Calculations on Sr2IrZn3Ga4 (P-4m2) with DFT-r2SCAN yield a bare intraband plasma frequency ħω_p of 4.96 eV, a minimum principal-axis bare plasma energy ħω_p,min of 3.07 eV, a position of the lowest plasmon resonance of 12.82 eV, a −Re(ε)/Im(ε) at a wavelength of 633 nm of 1.0, a solar-weighted absorptance of an optically thick sample of 34 % and a luminous transmittance T_lum for a 10 nm thin film of 35 %. Calculations on Ca₂PdPt₂ (C2/c, #15) with DFT-r2SCAN yield a density of states at the Fermi energy of 0.34 per eV per atom. Calculations on CoAl₆Ge₂ (P6̄, #174) with PBEsol+DMFT yield a maximum long-time d-shell magnetic moment in the paramagnetic phase of 0.055 Bohr magnetons, a largest instantaneous d-shell magnetic moment of 1.306 Bohr magnetons and a ratio of the quasiparticle effective mass to the band mass of 1.057. With r2SCAN + spin-orbit coupling, we obtain for electrons in indium gallium zinc oxide (ZnInGaO₄) (R3m, #160) a maximum S²σ/τ at 300 K of 2.0 ×10¹⁰ W/(m K² s), a maximum S²σ/τ at 600 K of 5.4 ×10¹⁰ W/(m K² s) and a maximum S²σ/τ at 900 K of 9.8 ×10¹⁰ W/(m K² s).